Calculated properties

With HSE06, we obtain for Na2PtBr6 (space group R-3) a calculated band gap of 2.61 eV.

With HSE06, we obtain for YIr2B2 (space group Fddd) a calculated band gap of 0.00 eV.

With rVV10, we obtain for hexagonal Sb2Te (space group P-3m1) (+3% biaxial strain in the (0001) plane) a calculated band gap of 0.00 eV.

With HSE06, we obtain for K2OsO2BrCl3 (space group Fmm2) a calculated band gap of 3.44 eV.